Zr2H3S2 (R3m) / a calculation of the electrons' pair interaction (RPA screening on LDA's bands) / screened Coulomb repulsion μ 0.54